Formula & Symmetry & Case & observed & Functional & Remark & Result \\
\hline
crystalline Hf3Nb on amorphous ZrO2 with 2 O/nm² between them & - & - & - & r²SCAN & a learned potential made the glass; this method failed its lab check & metal gate effective work function 3.579 eV \\
barium magnesium oxide BaMgO2 & P3121 & - & - & r²SCAN & - & root-mean-square displacement of Ba along one axis at 298 K 0.090 angstrom; root-mean-square displacement of Mg along one axis at 298 K 0.078 angstrom; root-mean-square displacement of O along one axis at 298 K 0.101 angstrom \\
hafnium titanium carbide HfTiC & P3m1 & - & - & r²SCAN & - & real relative permittivity (n² − k²) at 633 nm -0.14; imaginary part of the dielectric constant at a wavelength of 633 nm 11 \\
Ca4P2Te(321) & I-42d & - & - & r²SCAN+rVV10 & - & surface energy σ 0.83 J m⁻² \\
Y2TiPd3Ga4 & P-4m2 & - & - & r²SCAN & - & unscreened plasma energy of the conduction electrons 4.01 eV; minimum principal-axis bare plasma energy ħω_p,min 2.83 eV; ħω of the lowest plasmon 13.84 eV; localised surface plasmon Q factor (−ε1/ε2) for 633 nm light 0.72; solar absorptance αs (opaque) 36 %; T_vis of a 10 nm film 33 % \\
dhcp Pd & - & +1.6% uniaxial strain along [11-20], other dimensions held & - & r²SCAN & - & minimum optical phonon frequency ω_min at the Γ point (imaginary modes negative) 44.47 1/cm \\
CdTe & P6422 & Li on Cd's site & CdTe (F-43m): defect level above the valence band = 0.058 eV (for Li, acceptor), defect level above the valence band = 58 meV (for Li, acceptor, Cd site, photoluminescence) & HSE06 & - & (0/1−) CTL above the VBM 0.01 eV; (0/1−) CTL below the CBM 0.91 eV \\
orthorhombic Cs2MoO4 & - & - & - & r²SCAN & - & highest LO frequency of the IR-active modes 908 1/cm \\
At3CsRb2 & P-3m1 & - & - & N12 & - & mean atomic volume 58.0 Å³/atom \\
lanthanum silver titanium oxide La2Ag2Ti3O10 & I4/mmm & - & - & r²SCAN & - & Raman shift of the strongest line 262 1/cm; % of total integrated Raman intensity in the dominant peak 31; Raman scattering efficiency of the most intense mode 670 ×10⁻⁹ per cm per sr; sum of the scattering efficiencies of all Raman lines 2200 ×10⁻⁹ per cm per sr; mean ε∞ 5.57 \\
cesium rubidium bromide Cs2Rb3Br5 & C2/m & H in an interstitial position, in the growth that favours it most & - & r²SCAN+rVV10 with HSE06 band edges & - & E_form at the VBM (q = +1) -0.63 eV; E_form at the VBM (q = 0) 2.81 eV; E_form at the VBM (q = -1) 5.77 eV \\
O7SeTe2(010) & Pmn21 & top layer O, then Se, 2 O and O & - & r²SCAN+rVV10 & - & surface energy σ 0.35 J m⁻² \\
lanthanum silver sulfide LaAg5S4 & C2/m & - & - & r²SCAN & - & Pugh's ratio B/G 4.46; longitudinal speed of sound 3.54 km s⁻¹; vt 1.47 km s⁻¹; mean sound velocity vm 1.66 km s⁻¹; Debye temperature 176 K; κL,min 0.46 W/(m·K) \\
Cu2VO5 & Pnnm & - & - & r²SCAN & - & mean atomic volume 13.0 Å³/atom \\
intermetallic TbNiIn2 & Cmcm & - & - & r²SCAN & - & modulus of the indium nuclear quadrupole coupling e²Qq/h 171 MHz; highest In NQR frequency 28.5 MHz \\
TlZnSbCl6 & P312 & - & - & r²SCAN+rVV10 & - & hull distance 61 meV atom⁻¹; cohesion energy 2.82 eV/atom; calculated density 3.83 g/cm³; formation energy per atom including spin-orbit coupling -1.158 eV/atom \\
intermetallic Mg5In6Sn & Immm & - & - & r²SCAN & - & unscreened plasma energy of the conduction electrons 7.35 eV; minimum principal-axis bare plasma energy ħω_p,min 6.61 eV; ħω of the lowest plasmon 11.65 eV; localised surface plasmon Q factor (−ε1/ε2) for 633 nm light 1.8; solar absorptance αs (opaque) 14 %; T_vis of a 10 nm film 14 % \\
MnCo2Ga3 & P4/mmm & at 8 GPa & - & BEEF-vdW & - & density of states within about 0.2 eV of the Fermi energy 0.413 states/eV per atom; spin polarization P close to the Fermi level -4.69 %; largest local magnetic moment (spin contribution) 2.230 μB \\
thallium copper oxide Tl3Cu2O4 & C2/c & - & - & HSE06 & - & maximum absolute local magnetic moment on Cu (atomic-sphere integration) 0.68 μB \\
nickel manganese telluride NiMn2Te4 & Fd-3m & - & - & r²SCAN & - & logarithmic volume derivative of the magnetic moment 0.96; bulk modulus 51.4 GPa \\
intermetallic Li13Sn5 & P-3m1 & - & density = 3.46 g/cm³ & r²SCAN & - & shear modulus of elasticity 26.1 GPa; elastic modulus (E) 61.1 GPa; Poisson ratio (ν) 0.17; calculated density 3.51 g/cm³; bulk modulus 30.8 GPa; universal anisotropy index A^U 2.9 \\
Ba4AsNI2 & P2/m & - & - & r²SCAN+rVV10 & - & effective mass of electrons 0.51 mₑ \\
strontium yttrium iron oxide Sr2YFe3O8 & P4/mmm & at 300 K & - & r²SCAN+U & - & intragranular κ_lat along the a axis (grain size 100 nm) 4.0 W/(m·K); b-axis κph within one 100 nm crystallite 4.0 W/(m·K); single-grain lattice thermal conductivity κl (c axis, 100 nm grain) 2.4 W/(m·K) \\
2D heterostructure PtTeSe/Sb2Te3 & - & - & - & r²SCAN+rVV10 & - & binding energy per unit area 16.32 meV/Å²; d_int 3.372 angstrom; interfacial dipole shift 0.222 eV \\
hafnium tin titanium oxide Hf2SnTiO8 & Cmm2 & - & - & PBEsol & doubtful: two programs disagree under PBEsol & ε(0) 42.0 \\
SrCuMnS3 & P21/m & - & - & r²SCAN & - & worst-axis ρ0λ 55.2 ×10⁻¹⁶ Ω m²; charge-current spin polarization Pj 98 % \\
Ag2SiTe3 & Cc & - & - & PBEsol & - & mean atomic volume 29.3 Å³/atom \\
Ba9N2Sb3 & P-3m1 & - & - & r²SCAN+rVV10 & - & total spin magnetic moment with spin-orbit coupling 1.00 μB per formula unit \\
CuAu-type CuInSe2 & - & - & - & r²SCAN + spin-orbit coupling & The undoped crystal's own electrons and holes change the coefficient by 10 μV/K or more up to 10¹⁹ per cm³ at 300 K, up to 10²⁰ at 600 K and up to 10²⁰ at 900 K, and the second set's often at heavier doping and lower temperature too. Those values, of which some even have their sign reversed, hang on the gap, and on giving electrons and holes the same relaxation time. r2SCAN usually makes a gap too narrow & intrinsic thermopower at room temperature -70 μV K⁻¹; intrinsic thermopower at 600 K -63 μV K⁻¹; intrinsic thermopower at 900 K -55 μV K⁻¹ \\
Ag3AmF8 & C2/m & - & - & r²SCAN & - & hull distance 0.0 meV atom⁻¹; cohesion energy 3.71 eV/atom; calculated density 6.80 g/cm³; formation energy per atom including spin-orbit coupling -2.235 eV/atom \\
Ca2Pd2Bi & Immm & - & - & r²SCAN & - & elastic stiffness constant C44 14.4 GPa; elastic stiffness constant C55 20.0 GPa; elastic stiffness constant C66 35.8 GPa \\
Sb4SiTe7 & P-3m1 & - & - & r²SCAN+rVV10 & - & density-of-states mass of conduction electrons 1.7 mₑ; effective DOS Nc (T = 300 K) 5.5e+19 cm^-3; energy offset of the second conduction band from the first 0.00 eV; effective mass (holes) 0.083 mₑ; density of states effective mass of holes 0.093 mₑ; effective DOS Nv (T = 300 K) 7.1e+17 cm^-3 \\